Simulation summary

With DFT-PBEsol, we obtain for ZrHfN (Cmmm, orthorhombic) a cell volume V of 184.9 Å³ and a number of atoms in the cell of 12.

With PET-MAD-S 1.6 (machine-learned potential), we obtain for CsRbK2OI2 (I4mm) a cell volume V of 542.5 Å³ and a number of atoms in the cell of 14.

Calculations on fluorite-type LaH2 with PET-OMat-S (machine-learned potential) yield a cell volume V (12 atoms) of 180.6 Å³.

Calculations on GeO2 (Ibam) with rigid-ion Morse (force field) yield a cell volume V of 535.3 Å³, a number of formula units Z of 12 and a volume per atom of 14.87 Å³.

Calculations on AuNb2 (Fmmm, orthorhombic) with DFT-PBEsol yield a cell volume V of 205.7 Å³, a number of formula units Z of 4 and a volume per atom of 17.14 Å³.

Calculations on Tl2SnS3 (C2/m) with PBE0 yield a cell volume V of 697.9 Å³ and a number of atoms in the cell of 24.

Calculations on Co2VO4 (Pmn21) with r²SCAN+U yield a cell volume V of 296.0 Å³ and a number of formula units Z of 4.

With SevenNet-l3i5 (machine-learned potential), we obtain for CoPdBiAs (Pmm2) a cell volume V of 147.3 Å³, a number of formula units Z of 2 and a volume per atom of 18.41 Å³.

Calculations on Ag2Sb2Se5S (Cm, monoclinic) with AM05 yield a cell volume V of 546.5 Å³, a number of formula units Z of 2 and a volume per atom of 27.33 Å³.

With vdW-DF-C09, we obtain for RuZrBa2O6 (P4/mmm, tetragonal) a cell volume V (Z = 1) of 137.1 Å³.

With DFT-PBEsol, we obtain for PbCs2F2I4 (I4/mmm, tetragonal) a cell volume V (18 atoms) of 712.9 Å³.

With r²SCAN+SOC, we obtain for Mg2Si (Fm-3m, cubic) a cell volume V (12 atoms) of 253.4 Å³.

With DFT (r2SCAN), we obtain for Cd5Pt2Li (R-3m, rhombohedral) a cell volume V (hexagonal axes) of 427.9 Å³, a number of atoms in the cell of 24 and a volume per atom of 17.83 Å³.

With DFT (r2SCAN), we obtain for V8N (C2/m, monoclinic) a cell volume V of 224.5 Å³ and a number of atoms in the cell of 18.

With DFT (r2SCAN), we obtain for W2CoSn (P4/nmm) a cell volume V of 139.6 Å³ and a number of formula units Z of 2.

With DFT-PBEsol, we obtain for AlNiMo (P-6m2, hexagonal) a cell volume V (Z = 1) of 39.95 Å³.